DFT results

formula	space group	functional	mean electron effective mass [electron masses]
Ca5Ge2P6	Pbam	r2SCAN	0.18